Hf2S3 (C2/m); HSE06; cell volume (Z = 4): 393.1 Å³; volume per atom: 19.66 Å³
YPdAs (Pnma); MS0; cell volume: 226.8 Å³; number of formula units Z: 4; volume per atom: 18.90 Å³
Ce3ZrO8 (P4/mmm); SevenNet-l3i5 (machine-learned potential); cell volume: 156.1 Å³; number of atoms in the cell: 12
Ba-Zn-Cd compound Ba4ZnCd (Cmmm, No. 65); PET-OMat-S (machine-learned potential); cell volume: 549.3 Å³; number of formula units Z: 2
WSSe (Cm, No. 8); GFN1-xTB (tight binding) (remark: doubtful: it relaxed to a cell whose proportions differ from the given one's by over 8%); cell volume: 212.9 Å³; number of atoms in the cell: 12
LiCa4B3N6 (Im-3m, No. 229); r2SCAN; cell volume (28 atoms): 355.7 Å³; volume per atom: 12.70 Å³
SrCoCuGe2 (strontium cobalt copper germanide) (I-4m2, No. 119); r2SCAN; cell volume: 182.1 Å³; number of atoms in the cell: 10
Ga2In2PAs3 (Cm); PET-OMat-S (machine-learned potential); cell volume: 415.5 Å³; number of formula units Z: 2; volume per atom: 25.97 Å³
ZrHfNb2N4 (zirconium hafnium niobium nitride) (P3m1, No. 156); OFR2; cell volume: 88.69 Å³; number of formula units Z: 1; volume per atom: 11.09 Å³
Ag-In compound AgIn4 (I4/m, No. 87); r2SCAN+SOC; cell volume (Z = 2): 238.9 Å³
LaRuCoB2 (lanthanum ruthenium cobalt boride) (I-4m2, No. 119); HSE12s; cell volume (Z = 2): 145.1 Å³
Ta2O3 (P4/mmm); r2SCAN; cell volume: 138.3 Å³; number of atoms in the cell: 10; volume per atom: 13.83 Å³
In5GaN6 (R3); GFN1-xTB (tight binding); cell volume (hexagonal axes, 36 atoms): 595.0 Å³
RbSc(SeO3)2 (P63mc, No. 186); HSE06; cell volume (Z = 2): 346.0 Å³; volume per atom: 17.30 Å³
GeSiCSn (P3m1, No. 156); PBE; cell volume: 77.55 Å³; number of formula units Z: 1; volume per atom: 19.39 Å³
CaF2-type Si2Ni; MACE-MPA-0 (machine-learned potential); cell volume (12 atoms): 161.6 Å³
Ta-Mo-Ni-Al compound TaMoNiAl (F-43m, No. 216); PET-OMat-S (machine-learned potential); cell volume: 238.5 Å³; number of formula units Z: 4; volume per atom: 14.90 Å³
RbPSe6 (Pca21, No. 29); HSEsol; cell volume: 920.6 Å³; number of formula units Z: 4
MgCr2S4 (Fd-3m); r2SCAN; cell volume (Z = 8): 1054 Å³; volume per atom: 18.83 Å³
ordered Ba0.25Ca0.75TiO3 (P4/mmm, No. 123); r2SCAN+U; cell volume (20 atoms): 236.0 Å³
MnF3 (manganese fluoride) (C2/m, No. 12); r2SCAN+U; cell volume (Z = 4): 214.2 Å³
ordered In0.25Al0.5Ga0.25As0.75Sb0.25 (P1, No. 1); r2SCAN; cell volume (16 atoms): 411.6 Å³
Ba2LaNbO6 (barium lanthanum niobium oxide) (C2/m, No. 12); PET-MAD-S 1.6 (machine-learned potential); cell volume (20 atoms): 323.2 Å³
Ta-Co compound TaCo2 (Fd-3m, No. 227); r2SCAN (remark: doubtful); cell volume: 308.1 Å³; number of atoms in the cell: 24; volume per atom: 12.84 Å³
TaNi2Si2 (tantalum nickel silicide) (I4/mmm, No. 139); HSE06; cell volume (10 atoms): 126.0 Å³; volume per atom: 12.60 Å³
Hf2Pb2CGe3 (Pmm2, No. 25); optB86b-vdW; cell volume (8 atoms): 208.4 Å³; volume per atom: 26.05 Å³
MoSiC2 (P3m1, No. 156); r2SCAN; cell volume: 91.95 Å³; number of atoms in the cell: 8
Be2SnGeAs4 (I-4); r2SCAN; cell volume (16 atoms): 336.3 Å³; volume per atom: 21.02 Å³
Mn-Pd-Co-Ni compound MnPdCo5Ni (Amm2, No. 38); r2SCAN; cell volume (16 atoms): 188.4 Å³
Sc-Ru-Pd compound Sc5RuPd4 (P4/mmm, No. 123); PBEsol; cell volume: 170.8 Å³; number of formula units Z: 1
Ca3NiAl3Si2 (P-62m); SCAN; cell volume (9 atoms): 174.2 Å³
Zr-Al compound ZrAl (Pm-3m, No. 221); CHGNet 0.3.0 (machine-learned potential); cell volume (2 atoms): 39.09 Å³